DFT results

Rb3MnH8 (space group P63mc) was studied in r2SCAN, where its electron band mass equals 16.00 m₀.

gallium(II) sulfide (space group #166) (at 4 GPa) was studied in rSCAN, where its electron band mass equals 0.44 m₀.

molybdenum(VI) oxide (space group #7) was studied in r²SCAN+rVV10, where its electron band mass equals 1.90 m₀.

ordered NaAlS₀.₅Te₀.₅Se (space group #5) was studied in HSE06, where its electron band mass equals 0.24 m₀.

AgH2OCl (space group Pmma) (+2% biaxial strain in the (001) plane) was studied in PBEsol, where its electron band mass equals 0.36 m₀.

BeHg₂Zn₂Te₅ (space group #160) was studied in r2SCAN, where its electron band mass equals 0.06 m₀.

germanium monoxide (space group #19) was studied in r2SCAN, where its electron band mass equals 0.54 m₀.

Na₂PtH₂F₈ (space group #12) was studied in r2SCAN, where its electron band mass equals 7.50 m₀.